Calculated properties

r2SCAN+D3(BJ)-ATM+SOC run on A15 W3Si (space group Pm-3n) finished: atomic volume = 14.7 Å³ per atom